DFT results

Al₂Fe₃Si₃O₁₂ (Cc, no. 9) | r2SCAN+U | E_hull 0.0 meV atom⁻¹ | mass per unit volume 4.31 g/cm3; vs experimental value: Al2Fe3Si3O12 (almandine, Ia-3d): density 4.3 g/cm³ (specific gravity)
Mg₃SrBa₂O₆ (C2, no. 5) | HSE06 hybrid DFT | bulk elastic modulus 88 GPa
Al₂Ga₂NP₃ (C2, no. 5) | r2SCAN meta-GGA | me* 0.24 m_e
AlGaCu₂Te₄ (I-4, no. 82) | HSE06 hybrid DFT | me* 0.23 m_e
Tb₃Fe₅O₁₂ (terbium iron garnet) (Ia-3d, no. 230) | BLYP | G (polycrystalline average) 65.4 GPa | E_iso 169 GPa | ν (polycrystalline) 0.296 | elastic constant C11 223 GPa | elastic constant C12 95.6 GPa | elastic constant C13 95.6 GPa
Bi₃Sr (C2/m, no. 12) | r2SCAN+rVV10 | strontium electric field gradient (Vzz) 1.67 ×10²¹ V/m² | η of the EFG at Sr 0.93 | size of the Sr NMR quadrupolar coupling CQ 12.3 MHz | highest zero-field quadrupole resonance frequency of the Sr nuclei 1.91 MHz
ScMgKS₃ (P2₁/m, no. 11) | r2SCAN+rVV10 | energy offset between the first and second valence bands 0.19 eV
SnFe₂Mn (Fm-3m, no. 225) | r2SCAN meta-GGA (remark: not the ground state; doubtful) | wavenumber of the lowest-lying optical phonon at the Brillouin zone centre (negative if imaginary) 104.4 1/cm
BeCd₃Se₄ (P-43m, no. 215) | r2SCAN+rVV10 and r2SCAN | strongest infrared line wavenumber 425 1/cm | infrared intensity IIR of the strongest IR-active phonon 1268 km/mol | sum of IR intensities 2090 km/mol | highest LO frequency of the IR-active modes 446 1/cm
NdFr₃Sb₂O₆ (P-3m1, no. 164) | r2SCAN meta-GGA (remark: 4f levels left out) | E_hull 0.0 meV atom⁻¹ | mass per unit volume 6.61 g/cm3 | ΔEf with SOC -2.039 eV atom⁻¹
LaB6 (Pm-3m) | r2SCAN meta-GGA | enthalpy of formation -0.63 eV atom⁻¹; vs experimental value: formation enthalpy -400 kJ/mol (cubic hexaboride)
Ti₂P₂O₁₂Se (Cc, no. 9) | r2SCAN meta-GGA | selenium electric field gradient (Vzz) 3.42 ×10²¹ V/m² | η of the EFG at Se 0.79
RhIrB₂O₆ (R-3, no. 148) | r2SCAN meta-GGA | average atomic basin volume of rhodium from Bader analysis 11.7 Å3 | average atomic basin volume of iridium from Bader analysis 12.8 Å3 | average atomic basin volume of boron from Bader analysis 1.5 Å3 | average atomic basin volume of oxygen from Bader analysis 10.6 Å3
RhSe (R3m, no. 160) | r2SCAN meta-GGA | electron occupation of the 4d subshell per rhodium atom 8.2 | centre of gravity of the occupied Rh 4d states with respect to the Fermi energy -2.53 eV | electron occupation of the 4p subshell per selenium atom 4.2 | centre of gravity of the occupied Se 4p states with respect to the Fermi energy -4.56 eV
chalcopyrite BeGeN₂, n-type carriers | r2SCAN + spin-orbit coupling | peak relaxation-time-normalized power factor at 300 K 7.7 ×10¹⁰ W/(m K² s) | peak relaxation-time-normalized power factor at 600 K 24 ×10¹⁰ W/(m K² s) | peak relaxation-time-normalized power factor at 900 K 47 ×10¹⁰ W/(m K² s)
K₂SbOF₅(100) surface (P2₁/m, no. 11) | r2SCAN meta-GGA | surface energy γ 0.23 J m-2